First-principles data

We ran r²SCAN+U on NdMnO3 [Pnma] (at 300 K) and found that its frequency ω at which the normalized cumulative κ_L of 100 nm grains reaches 50% is 81 cm^-1 and its frequency ω at which the normalized cumulative κ_L of 100 nm grains reaches 90% is 384 cm^-1. When Hg2TeSe [I-42d, tetragonal] is calculated with r²SCAN+rVV10, the average volume per atom is 31.8 Å³ per atom. We ran r²SCAN with HSE06 band edges on a N substitutional on O in Y3AlO6 [Cmc2_1, orthorhombic] (position 4a, x/a = 0, y/b = 0.45, z/c = 0.71) and found that its (0/-) thermodynamic transition level above the valence band edge is 2.15 eV and its (0/-) thermodynamic transition level below the conduction band edge is 3.93 eV. We ran TM on RuRhPtAl3 [Amm2] (+3% biaxial strain in the (001) plane) and found that its average DOS within approximately ±0.2 eV of the Fermi level is 0.240 states/eV per atom. When La2PtAuZn4 [Amm2] is calculated with r²SCAN+rVV10, the average DOS within approximately ±0.4 eV of the Fermi level is 0.538 states/eV per atom. When Rb2Na2ThS4 [C2/m, monoclinic] is calculated with r²SCAN+rVV10 shifted to the HSE06 gap, the refractive index (589 nm, 8° from c) is 2.06, the principal refractive index at 589 nm (axis close to the bc-plane normal) is 2.14 and the refractive index at 589 nm for light polarized along b is 2.16. When CsBeCrSe3 [Cmcm] is calculated with r²SCAN+rVV10, the Cs RMS displacement per axis at 0 K is 0.047 Å, the Be RMS displacement per axis at 0 K is 0.071 Å, the Cr RMS displacement per axis at 0 K is 0.043 Å and the Se RMS displacement per axis at 0 K is 0.042 Å. When ZnGaNO [Pmc2_1, orthorhombic] is calculated with r²SCAN, the average volume per atom is 11.7 Å³ per atom. When Ca2NiCu3Ge4 [P-4m2] is calculated with r²SCAN, the Ca 3d PDOS at E_F (states/eV/Ca atom) is 0.36, the Ni 3d PDOS at E_F (states/eV/Ni atom) is 0.84, the Cu 3d PDOS at E_F (states/eV/Cu atom) is 0.14, the Ge 4s PDOS at E_F (states/eV/Ge atom) is 0.065 and the Ge 4p PDOS at E_F (states/eV/Ge atom) is 0.48. When Sr2Ga3Si4 [C2/m] is calculated with r²SCAN, the average volume per atom is 23.5 Å³ per atom. We ran r²SCAN+rVV10 on the interface between Ir(001) and TaN(10−11) (ε-TaN structure) (remark: this method failed its lab check) and found that its ideal work of separation is 4.42 J m⁻², its work of adhesion (capped at twice the metal surface energy) is 4.42 J m⁻² and its contact angle (CA) is 76 deg. We ran r²SCAN on Ni3IrB2 [C2/m, monoclinic] and found that its interband contribution to ε_2 at 3 eV is 13 and its interband contribution to ε_2 at 5 eV is 11. We ran r²SCAN on CsCl-type NiMn (ε_[111] = +4.5%, uniaxial) (remark: without LO-TO splitting) and found that its top zone-centre optical mode is 264 cm^-1. When CaLaAsS [R3m] is calculated with r²SCAN+rVV10 (remark: without LO-TO splitting), the top zone-centre optical mode is 222 cm^-1. We ran HSE on Ba3TiO5 [I4/mcm, tetragonal] and found that its theoretical minimum direct band gap is 4.17 eV and its theoretical energy gap including spin-orbit interaction is 4.14 eV. We ran vdW-DF3-opt1 on Cs3RbOBr2 [Immm, orthorhombic] and found that its electron effective mass is 0.38 mₑ.